Ag2 Ba1 S2 Se2 Si1 [C2, monoclinic] by r2SCAN+rVV10 => vibrational entropy at 50 K 60.8 J/(mol K), vibrational entropy at 100 K 135.2 J/(mol K), vibrational entropy at 200 K 240.8 J/(mol K), vibrational entropy at 298 K 312.0 J/(mol K), vibrational entropy at 600 K 444.8 J/(mol K), vibrational entropy at 1000 K 545.6 J/(mol K)
Fe1 Ga2 Zr6 [P-62m, hexagonal] by r2SCAN => vibrational entropy at 50 K 33.3 J/(mol K), vibrational entropy at 100 K 114.3 J/(mol K), vibrational entropy at 200 K 243.0 J/(mol K), vibrational entropy at 298 K 326.7 J/(mol K), vibrational entropy at 600 K 480.6 J/(mol K), vibrational entropy at 1000 K 594.0 J/(mol K)
Cr3 Cu2 S8 Sn1 [R-3m, rhombohedral] by r2SCAN => vibrational entropy at 50 K 24 J/(mol K), vibrational entropy at 100 K 97 J/(mol K), vibrational entropy at 200 K 249 J/(mol K), vibrational entropy at 298 K 367 J/(mol K), vibrational entropy at 600 K 596 J/(mol K), vibrational entropy at 1000 K 771 J/(mol K)
(H3O)LiSO4 [Pna21] by r2SCAN => vibrational entropy at 50 K 12 J/(mol K), vibrational entropy at 100 K 38 J/(mol K), vibrational entropy at 200 K 89 J/(mol K), vibrational entropy at 298 K 134 J/(mol K), vibrational entropy at 600 K 242 J/(mol K), vibrational entropy at 1000 K 343 J/(mol K)